Calculated properties

1. cubic Li3Cu4F12 (Im-3, No. 204): r2SCAN E_hull 37 meV atom⁻¹, cohesive energy of the solid 3.83 eV per atom, N(EF) 0.26 per eV per atom, unrenormalised electronic heat capacity coefficient 11.4 mJ/(mol K²), crystallographic density Dx 4.10 g/cc
2. Ti6Ir7Al16 (Fm-3m): r2SCAN E_hull 33 meV atom⁻¹, cohesive energy of the solid 5.51 eV per atom, N(EF) 0.57 per eV per atom, unrenormalised electronic heat capacity coefficient 39.2 mJ/(mol K²), crystallographic density Dx 7.78 g/cc, energy of formation including the spin-orbit interaction -0.832 eV per atom
3. orthorhombic Sr2Mo2N5 (Pmm2, No. 25): r2SCAN E_hull 0.0 meV atom⁻¹, cohesive energy of the solid 5.20 eV per atom, N(EF) 0.28 per eV per atom, unrenormalised electronic heat capacity coefficient 5.94 mJ/(mol K²), crystallographic density Dx 5.24 g/cc
4. orthorhombic La2InSe (Cmcm, No. 63): r2SCAN+rVV10 E_hull 41 meV atom⁻¹, cohesive energy of the solid 4.88 eV per atom, N(EF) 0.61 per eV per atom, unrenormalised electronic heat capacity coefficient 5.72 mJ/(mol K²), crystallographic density Dx 6.42 g/cc
5. SnICl (Pnma): r2SCAN+rVV10 Cv (T = 50 K) 42.0 J/(mol K), Cv (T = 100 K) 61.5 J/(mol K), Cv (T = 200 K) 70.8 J/(mol K), Cv (T = 298 K) 72.9 J/(mol K), Cv (T = 600 K) 74.4 J/(mol K), Cv (T = 1000 K) 74.7 J/(mol K)
6. tetragonal SrCrIn5 (P4/mmm, No. 123): r2SCAN E_hull 81 meV atom⁻¹, cohesive energy of the solid 2.68 eV per atom, N(EF) 0.38 per eV per atom, unrenormalised electronic heat capacity coefficient 6.30 mJ/(mol K²), crystallographic density Dx 6.54 g/cc
7. cubic MgPtBi (F-43m, No. 216): r2SCAN E_hull 7 meV atom⁻¹, cohesive energy of the solid 3.83 eV per atom, N(EF) 0.37 per eV per atom, unrenormalised electronic heat capacity coefficient 2.61 mJ/(mol K²), crystallographic density Dx 10.53 g/cc, energy of formation including the spin-orbit interaction -0.529 eV per atom
8. YCu2O4 (I41/a): r2SCAN phonon contribution to the entropy (T = 50 K) 5.6 J/(mol K), phonon contribution to the entropy (T = 100 K) 27.3 J/(mol K), phonon contribution to the entropy (T = 200 K) 81.2 J/(mol K), phonon contribution to the entropy (T = 298 K) 129.5 J/(mol K), phonon contribution to the entropy (T = 600 K) 235.2 J/(mol K), phonon contribution to the entropy (T = 1000 K) 320.6 J/(mol K)
9. amorphous Si93N7 at 2.336 g/cm³: r2SCAN+rVV10 (remark: a learned potential made the glass) vibrational entropy at 300 K 2.37 k_B per atom, ZPE 63.0 meV atom⁻¹
10. YSc2Al6 (P6/mmm): r2SCAN E_hull 57 meV atom⁻¹, cohesive energy of the solid 4.24 eV per atom, N(EF) 0.35 per eV per atom, unrenormalised electronic heat capacity coefficient 7.47 mJ/(mol K²), crystallographic density Dx 3.29 g/cc
11. amorphous GeTeS (atomic ratio Ge:Te:S = 21:35:44): r2SCAN+rVV10 (remark: a learned potential made the glass; the alloy has partly unmixed) vibrational entropy at 300 K 4.61 k_B per atom, ZPE 33.3 meV atom⁻¹
12. tetragonal Co2PdPtSi2 (P4mm, No. 99): r2SCAN E_hull 74 meV atom⁻¹, cohesive energy of the solid 5.22 eV per atom, N(EF) 0.64 per eV per atom, unrenormalised electronic heat capacity coefficient 9.06 mJ/(mol K²), crystallographic density Dx 10.5 g/cc, energy of formation including the spin-orbit interaction -0.449 eV per atom
13. ScMgPdCu (F-43m): r2SCAN E_hull 26 meV atom⁻¹, cohesive energy of the solid 3.94 eV per atom, N(EF) 0.60 per eV per atom, unrenormalised electronic heat capacity coefficient 5.68 mJ/(mol K²), crystallographic density Dx 6.02 g/cc
14. tetragonal ZrCuGe2 (P4/nmm, No. 129): r2SCAN equilibrium volume at 300 K 16.68 Å3/atom, density ρ at T = 300 K 7.47 g/cc, static bulk modulus 125 GPa, bulk modulus at 0 K 124 GPa, bulk modulus at 300 K 120 GPa, Cp(300 K) 97.2 J/(mol K)
15. fergusonite YNbO4 (C2/c, No. 15): r2SCAN, quasi-harmonic to first order, at constant pressure, with the electrons' part, if any heat capacity at constant pressure at 300 K (r2SCAN) 115.2 J/(mol K)
16. tetragonal ZrIrCu2 (I4/mmm, No. 139): r2SCAN E_hull 55 meV atom⁻¹, cohesive energy of the solid 5.58 eV per atom, N(EF) 0.32 per eV per atom, unrenormalised electronic heat capacity coefficient 3.00 mJ/(mol K²), crystallographic density Dx 11.7 g/cc, energy of formation including the spin-orbit interaction -0.421 eV per atom